## monoclinic V16Mo16O87Se [Cm, no. 8]
r²SCAN+rVV10 results
crystallographic density D_x: 3.88 g/cc
decomposition energy (negative if stable): 98 meV atom⁻¹
cohesive energy per atom: 5.72 eV/atom

## monoclinic Gd2TaO5 [C2/m, no. 12]
r2SCAN results
crystallographic density D_x: 8.50 g/cc
decomposition energy (negative if stable): 60 meV atom⁻¹
cohesive energy per atom: 7.24 eV/atom

## SrCoF5 [P21/c]
r²SCAN+U results
crystallographic density D_x: 4.36 g/cc
decomposition energy (negative if stable): -29 meV atom⁻¹

## triclinic WSn2S4Se2 [P-1, no. 2], P-1-type ordering
r²SCAN+rVV10 results
crystallographic density D_x: 5.633 g/cc
nearest-neighbor distance averaged over all atoms: 2.482 angstrom
a: 6.927 angstrom
lattice parameter b: 7.422 angstrom
unit-cell parameter c: 9.395 angstrom